Simulation summary

According to v2-sregTM, trigonal calcium zinc oxide (Ca2ZnO3) (No. 164) (in the Ca2CdO3 lattice) has a theoretical energy band gap of 2.70 eV.

At the rev-vdW-DF2 level, orthorhombic magnesium metagermanate (MgGeO3) (No. 51) (remark: doubtful) shows an energy relative to the R-3 phase of 80.92 meV per atom.

At the hybrid DFT (HSE06) level, CsCuAmS3 (Cmcm) shows a theoretical Eg (one spin channel) of 3.89 eV.

According to RPA@r2SCAN, cubic Zr-Au-Al compound ZrAu2Al (No. 225) (remark: doubtful: it includes the strain energy of another functional's geometry) has a formation energy from the elements of -0.55 eV per atom.

According to r2SCAN with HSE06 band edges, Cu vacancy in Cu2Ga2SeS3 (C2) (in the growth that favours it most) has an E_f(q = 0, EF = E_VBM) of 0.68 eV and an E_f(q = -1, EF = E_VBM) of 0.75 eV.

According to DFT (r2SCAN), monoclinic calcium pyrovanadate (Ca2V2O7) (No. 12) has an electron effective mass m* of 3.20 m_0.

According to HSE06 with spin–orbit coupling, the In0.5Al0.5As0.375P0.625/Ga0.125Al0.875As interface, strained to GaAs (001) has a conduction band lineup (Ga0.125Al0.875As measured from In0.5Al0.5As0.375P0.625) of -0.0484 eV, a valence band lineup (In0.5Al0.5As0.375P0.625 measured from Ga0.125Al0.875As) of 0.0157 eV, a theoretical Eg(In0.5Al0.5As0.375P0.625) of 2.00 eV and a theoretical Eg(Al0.875Ga0.125As) of 1.96 eV.

At the HSE06 with spin–orbit coupling level, the Ga0.4375Al0.5625N/Al0.8125In0.1875N interface, strained to GaN (0001) shows a conduction band lineup (Al0.8125In0.1875N measured from Ga0.4375Al0.5625N) of -0.375 eV and a theoretical Eg(Al0.5625Ga0.4375N) of 4.217 eV.